[r²SCAN] orthorhombic Au₆Bi₅ (space group Cmmm, #65): DOS at EF with SOC = 0.44 per eV per atom
[r²SCAN+U+rVV10] monoclinic Tl₂BaMoBr₈ (space group P2/m, #10): DOS at EF with SOC = 0.27 per eV per atom
[r²SCAN] tetragonal LaHfGa (space group P4/nmm, #129): DOS at EF with SOC = 0.82 per eV per atom
[r²SCAN] hexagonal Hf₆NbSn₂ (space group P6̄2m, #189): DOS at EF with SOC = 0.52 per eV per atom